When ZrNb<sub>4</sub>VN<sub>6</sub> [R3, No. 146] is calculated with PET-OMat-S (machine-learned potential) (remark: without LO-TO splitting), the highest Γ-point phonon frequency is 651 1/cm.
We ran r2SCAN+rVV10 on CuIn5Se4S4 [P-42m] and found that its n-type DOS effective mass is 0.15 m₀, its N<sub>c</sub> at 300 K is 1.4e+18 cm^-3, its energy distance from the lowest conduction band to the next is 1.19 eV, its hole effective mass is 3.6 m₀, its valence-band density-of-states effective mass is 5.9 m₀ and its effective density of states in the valence band at 300 K is 3.6e+20 cm^-3.
When Pd<sub>4</sub>Zn [Fdd2, No. 43] is calculated with DFT-r2SCAN, the real part of the relative permittivity at 633 nm is -6.4 and the imaginary permittivity ε″ at 633 nm is 25.
When Sr2Y2Cu2SeSTe4 [Amm2, No. 38] is calculated with DFT-PBEsol, the onset of the high-absorption region (α ≥ 10/μm) is 2.127 eV, the reflectance R at λ = 589 nm is 35.68 %, the refractive index at 589 nm is 3.914, the 589 nm extinction coefficient is 0.442, the refractive index at 193 nm is 1.774 and the 193 nm extinction coefficient is 2.268.
We ran DFT-r2SCAN on Pd<sub>2</sub>PtCu<sub>4</sub> [Immm, No. 71] and found that its real part of the relative permittivity at 633 nm is -8.5 and its imaginary permittivity ε″ at 633 nm is 20.
We ran HSE03 on Fe<sub>2</sub>Cr<sub>3</sub>O<sub>8</sub> [R3m, No. 160] (remark: doubtful: the run may have ended in a false, metastable or unconverged electronic or spin state) and found that its maximum atom-resolved spin moment is 4.078 μ_B.
We ran r2SCAN+rVV10 on Sr2ZnP [Amm2] and found that its Drude plasma frequency is 2.30 eV, its rms Fermi velocity ⟨v_F²⟩^(1/2) is 4.14 ×10⁵ m/s, its ρ<sub>0</sub> × λ is 40.5 ×10⁻¹⁶ Ω m², its minimum plasma frequency is 0.90 eV, its max. plasma freq. is 3.78 eV and its electrical resistivity times electron mean free path (ρ·λ) for transport along the best axis is 16.0 ×10⁻¹⁶ Ω m².
When LaY<sub>3</sub>Sc<sub>4</sub>O<sub>12</sub> [Pm, No. 6] (at 600 kelvin) is calculated with DFT-r2SCAN, the median MFP of heat-carrying phonons is 13 nm, the median group velocity v<sub>g</sub> of the heat carriers is 3.5 km s⁻¹ and the median phonon scattering time for heat-carrying modes is 2.5 ps.
We ran r2SCAN+rVV10 with HSE06 band edges on I-42d CuAlSe<sub>2</sub>(101) deposited on I-42d AgGaS<sub>2</sub>(101) and found that its valence band lineup (CuAlSe<sub>2</sub> measured from AgGaS<sub>2</sub>) is 0.563 eV and its conduction band lineup (CuAlSe<sub>2</sub> measured from AgGaS<sub>2</sub>) is 0.602 eV.
We ran r2SCAN+rVV10 on the (100) surface of orthorhombic LaTiO3 [Pnma] and found that its surface energy σ is 1.45 J/m².
When PdAsO4·H2O [C2/c] is calculated with DFT-r2SCAN, the E(VB) − E(VB−1) in the spin channel of the valence-band maximum is 0.00 eV.
When a neutral H interstitial in Mg4RhCu3 [P4/mmm] (32-atom cell) is calculated with AM05, the N(E) within ~0.4 eV of E<sub>F</sub> is 0.378 states/eV per atom.